Within PET-MAD-S 1.6 (machine-learned potential), Cd₄SeSPo₂ (Aem2) is found to have a transverse speed of sound in a polycrystal of 1.459 km/s and an elastic Debye temperature of 153.8 K.